Calculated properties

At the r2SCAN level, tetragonal Cs4PoO5 (space group I4) shows an electron DOS effective mass of 0.87 m₀, a Nc at 300 K of 2e+19 cm^-3, an energy of the next conduction band above the lowest one of 3.18 eV, an effective mass of holes of 39 m₀, a hole DOS effective mass of 23 m₀ and an effective density of states in the valence band at 300 K of 2.8e+21 cm^-3.

According to r2SCAN, Sc6SbSe5 (space group C2/m) has an intraband plasma frequency of 4.01 eV, a square root of the mean-square Fermi velocity of 4.87 ×10⁵ m/s, a product of resistivity and mean free path of 15.7 ×10⁻¹⁶ Ω m², an ωp,min of 3.57 eV, a largest principal value of ωp of 4.21 eV and a resistivity–mean free path product along the best axis of 14.6 ×10⁻¹⁶ Ω m².

According to vdW-DF, Hf substituting for Zr (16-fold site) in Zr4CuN2 (space group P21/m) (1 in 16) has a N(E) within ~0.4 eV of EF of 0.514 states/eV per atom.

According to DD-RSH-CAM, H at an interstitial site in orthorhombic Ra2In2O5 (space group Ima2) has a (+/0) defect level above the top of the valence band of 2.83 eV and a (+/0) defect level below the bottom of the conduction band of 0.01 eV.

According to r2SCAN, SrPb2PtO6 (space group P21/c) has an intraband plasma frequency of 1.48 eV, a square root of the mean-square Fermi velocity of 2.45 ×10⁵ m/s, a product of resistivity and mean free path of 58.6 ×10⁻¹⁶ Ω m², an ωp,min of 0.93 eV, a largest principal value of ωp of 1.74 eV and a resistivity–mean free path product along the best axis of 41.4 ×10⁻¹⁶ Ω m².

At the r²SCAN+rVV10 with HSE06 band edges level, O vacancy in Cd(CH4N2S)2(SCN)2·2H2O (space group P-1) (in equilibrium with the phases into which the crystal would decompose) (remark: further charges may be stable) shows an energy of defect formation with the Fermi level at the gap centre of 1.11 eV.

According to PBEsol+DMFT at 600 K with a fixed double counting, cubic GeV2N4 (space group Fd-3m) (double counting: fixed, bands: pbesol, kelvin: 600) has a magnetic-ion share of the DMFT DOS at the gap edge where that share is smaller (0 if gapless or if a wide band sets the gap) of 0.00 %.

According to r2SCAN, cubic ZrFe4Al (space group F-43m) has a first-neighbor distance r(Fe–Fe) of 2.42 Å, a dNN(Fe–Al) of 2.85 Å and a dNN(Zr–Fe) of 2.85 Å.

At the LDA level, InSe (space group R-3m) (remark: without LO-TO splitting) shows a top zone-centre optical mode of 230 cm⁻¹. In the lab, InSe (γ (3R), R3m) shows a highest zone-centre phonon of 225 cm⁻¹ (single crystal, A1 nonpolar mode, Raman scattering).

At the PET-OMat-S (machine-learned potential) level, weberite-type La3TaO7 (under uniaxial strain of -0.5% in the [100] direction) shows an energy difference ΔE with respect to the unstrained lattice of 0.196 meV/atom and a σ_uniaxial (tensile > 0) of -0.831 GPa.

At the LAK level, CrB-type NbB (space group Cmcm) (+3% isotropic strain within the (010) plane) shows a R at 589 nm of 52.56 %, a real refractive index (589 nm) of 3.121, an Im(ñ) at 589 nm of 3.055, a real refractive index (193 nm) of 1.931 and an Im(ñ) at 193 nm of 2.171.

According to r2SCAN, hexagonal AgNb3S6 (space group P63/mcm) has an average QTAIM charge of Ag of 0.58 e, an average QTAIM charge of Nb of 1.68 e and an average QTAIM charge of S of -0.94 e.

At the a photodiode's simulation (drift-diffusion, with HSE06's gap and AMSET on r²SCAN's bands) level, 2H-LiNbSe2 (space group P63/mmc) shows a photodetector bandwidth of 6.32 GHz, a η × f_3dB of 6.32 GHz, a saturation current density J_sat of 537.7 A/cm² and a quantum efficiency at a wavelength of 355 nm of 100 %.

According to r2SCAN, orthorhombic CsTcF5 (space group Imma) has a net magnetic moment μ of 0.0 μB per atom.

At the r2SCAN level, the (110) surface of Ti5Ge (space group Cmmm) (ending in Ti over Ge) shows a work function of 3.5 eV.

According to r2SCAN, Zr4Rh3Pd (space group Pm) has an ε1 at 633 nm of 4.0 and an imaginary dielectric function ε2(633 nm) of 21.

According to r²SCAN shifted to the HSE06 gap, hexagonal K4I2O9 (space group P63/mmc) has a direct absorption edge (α = 1 μm⁻¹) of 5.14 eV, a computed absorption edge offset above Eg of 1.12 eV, a direct absorption edge (α = 10 μm⁻¹) of 5.26 eV, a linear absorption coefficient (direct transitions, 589 nm) of 0.00 per μm and a theoretical maximum power conversion efficiency of a 0.5 μm thick solar cell from direct absorption of 0.0 %.

At the r2SCAN level, hexagonal CsEuO2 (space group P63/mmc) shows a cesium electric field gradient (Vzz) of -22.8 ×10²¹ V/m², a Cs-site field-gradient asymmetry parameter of 0.00, a magnitude of e²qQ/h at the Cs site of 1.89 MHz, a highest NQR transition frequency for Cs of 0.406 MHz, an oxygen electric field gradient (Vzz) of 1.37 ×10²¹ V/m² and an O-site field-gradient asymmetry parameter of 0.00.

According to r2SCAN, the (001) surface plane of orthorhombic Ba6Mg2In (space group Fmmm) (9.1 Å thin film) has a surface energy σ of 0.4 J/m^2.

At the r²SCAN+rVV10 level, famatinite-type Cu3AsSe4 shows a net magnetic moment μ of 0.0 μB per atom.

According to r2SCAN, CuMg2InSe4 (space group I-42m) has an atomic volume of 25 Å3/atom.

At the r2SCAN level, Mg2Co5AlB2 (space group P4/mbm) shows a bulk resistivity times mean free path along the axis where the product is largest of 26.7 ×10⁻¹⁶ Ω m².

At the Boltzmann equation in r²SCAN+U level, trigonal Ni4Ta2O9 (space group P-3c1) (remark: without scattering by spins) shows a r2SCAN+U Boltzmann-transport phonon thermal conductivity anisotropy factor (highest/lowest direction) at T = 300 K of 1.01, a r2SCAN+U BTE phonon thermal conductivity κph in the direction of poorest heat conduction at 300 K of 8.11 W/m·K and a Tr(κph)/3 at 300 K from the phonon Boltzmann equation at the r2SCAN+U level of 8.17 W/m·K.

At the r2SCAN level, V3Al (space group P4/mmm) (remark: The state that began with all its spins parallel has lost its moments, and lies 89 meV per spin above this order in r2SCAN, which is far less than parallel spins do in the model. So its spins don't follow the model, and none of these values can be relied on) shows a TN of 1190 K, a TMF of 1670 K, a bandwidth of the spin-wave dispersion of 961 meV, a largest spin-wave velocity of 240 km s⁻¹ and a min. magnon speed of 140 km s⁻¹.

According to r2SCAN, Sc3Mg4Au4 (space group Immm) has a ΔHf of -0.6 eV per atom.

At the r2SCAN level, the (116) surface plane of tetragonal TiGa2 (space group I41/amd) (terminated by TiGa2 over TiGa2) shows a surface energy σ of 1.3 J/m^2.

At the PBEsol level, rhombohedral NaInSeTe (space group R3m) shows an atomic volume of 35 Å3/atom.

At the r2SCAN level, LiIO2F2 (space group Cmcm) shows an electron effective mass m* of 1.40 m₀.

According to r2SCAN, monoclinic NaPr2OsO6 (space group P21/c) has an average QTAIM charge of Na of 0.86 e, an average QTAIM charge of Pr of 2.23 e, an average QTAIM charge of Os of 2.28 e and an average QTAIM charge of O of -1.27 e.

At the r²SCAN shifted to the HSE06 gap level, tetragonal Li2BaPa2O7 (space group I4/mmm) shows a direct absorption edge (α = 1 μm⁻¹) of 5.36 eV, a computed absorption edge offset above Eg of 0.34 eV, a direct absorption edge (α = 10 μm⁻¹) of 5.76 eV, a linear absorption coefficient (direct transitions, 589 nm) of 0.00 per μm and a theoretical maximum power conversion efficiency of a 0.5 μm thick solar cell from direct absorption of 0.0 %.

According to r2SCAN, Ba2Pb2YCu3O8 (space group P2221) has a computed hydrostatic deformation potential of the lowest direct gap (dE/d ln V) of -2.87 eV, a d ln μ/d ln V of the magnetic moment μ of 0.18 and an inverse volume compressibility of 90.4 GPa.

At the r2SCAN level, the (001) surface of CsNdP4O12 (space group P21) (ending in O over P and O) shows a surface energy σ of 0.3 J/m^2.